{"formula": "BaPtTe", "sg": "I4_1md, No. 109", "xc": "GGA-PBEsol", "unit cell volume [Å³]": 337.3, "number of atoms in the cell": 12, "volume per atom [Å³]": 28.11}